- Y4CoAg (space group C2/c): r2SCAN meta-GGA states at the Fermi level 0.75 per eV per atom
- antifluorite Mg2Pb: vdW-DF-cx computed band gap 0.0 eV
- (010) orthorhombic La2SnS5 surface (space group #55), terminated by half a plane of SnS, with S beneath, from the bulk band edges: r2SCAN meta-GGA surface electron affinity 5.0 eV
- tetragonal Ca2Rh3CuGe4 (space group #115): r2SCAN meta-GGA field gradient Vzz (Ca) 1.20 ×10²¹ V/m², field gradient's asymmetry (Ca) 0.36, quadrupole coupling size (Ca) 1.18 MHz, highest NQR line (Ca) 0.249 MHz, field gradient Vzz (Cu) 3.12 ×10²¹ V/m², field gradient's asymmetry (Cu) 0.00
- ThSiH (space group Cmcm): r2SCAN meta-GGA resistivity times mean free path along worst axis 18.8 ×10⁻¹⁶ Ω m²
- Na3Pu2SnS6 (space group C2/m): r2SCAN meta-GGA computed whole band gap of the insulating spin 1.99 eV
- monoclinic SnBS3 (space group #14), n-type conduction: r2SCAN + spin-orbit coupling highest power factor over relaxation time (300 K) 11 ×10¹⁰ W/(m K² s), highest power factor over relaxation time (600 K) 28 ×10¹⁰ W/(m K² s), highest power factor over relaxation time (900 K) 39 ×10¹⁰ W/(m K² s)
- (100) tetragonal MnFe2Ni3 surface (space group #129), 7.0 Å thin film: DFT-LDA magnetic moment 1.8 μB per atom
- amorphous As39Te37Sb16Ge8: r2SCAN+rVV10 (remark: a learned potential made the glass; this method failed its lab check; its conductivities tend to be low) Allen-Feldman thermal conductivity (600 K) 0.151 W/(m K)
- tetragonal Rb3GeCl7 (space group #127): r2SCAN+rVV10 electron density of states mass 1.6 m_e, effective density of conduction states at 300 K 5.1e+19 per cm³, distance to the next conduction band 0.05 eV, hole mass 9.5 m_e, hole density of states mass 20 m_e, effective density of valence states at 300 K 2.2e+21 per cm³
- BiTeBr (space group Pmmn): HSE06 hybrid DFT computed band gap 0.8 eV; vs experimental value: BiTeBr (P3m1): band gap 0.47 eV (295 K, indirect, absorption edge)
- monoclinic Cs2SiTe2Se (space group #12): r2SCAN+rVV10 energy above hull 1 meV/atom, cohesive energy 3.31 eV/atom, density 4.18 g/cm³, formation energy with spin-orbit coupling -0.955 eV/atom
- monoclinic HgZn2Se3 (space group #9), Se interstitial (Se_i): r2SCAN+rVV10 with HSE06 band edges transition level above valence band (+2/+1) 0.03 eV, transition level below conduction band (+2/+1) 1.41 eV, transition level above valence band (+1/0) 0.38 eV, transition level below conduction band (+1/0) 1.06 eV
- Sc4Ag2In5 (space group P2/m): r2SCAN meta-GGA field gradient Vzz (Ag) 11.3 ×10²¹ V/m², field gradient's asymmetry (Ag) 0.52
- tetragonal Ag2MgSnS4 (space group #111), Li dopant on a Mg site (Li_Mg), in the growth environment that most promotes this defect: r2SCAN with HSE06 band edges formation energy with Fermi level at valence band top (charge 0) 0.98 eV, formation energy with Fermi level at valence band top (charge -1) 1.03 eV
- hexagonal CrMn6Ge6 (space group #191): r2SCAN meta-GGA mean interband ε2 from 800 to 2500 nm 32